Calculated properties

r²SCAN+U gives Zn2Ni11O13 [Immm] a net magnetic moment per f.u. of 0.00 μB. RPBE+U predicts that HgBa2MnO4 [P4/mmm] (remark: another spin order may be lower) has a net magnetic moment of 2.98 μB per formula unit. DFT-PBE gives gamma-P3N5 [Imm2] a net magnetic moment of 0.00 μB per formula unit. r²SCAN+rVV10 predicts that GdBiTe3 [R-3m] has a magnetic moment per formula unit of 0.00 μB. DFT-PBEsol gives MnS [Fm-3m] (remark: other calculations of this phase find no net moment) a magnetic moment per formula unit of 3.66 μB. r²SCAN0 predicts that TlY2F7 [Cmmm] has a total magnetic moment per formula unit of 0.00 μB. r²SCAN+rVV10 gives AgGa5S8 [P-4] a net magnetic moment of 0.00 μB/formula unit. DFT-r2SCAN gives strontium hafnate [Pnma] a net magnetic moment per f.u. of 0.00 μB.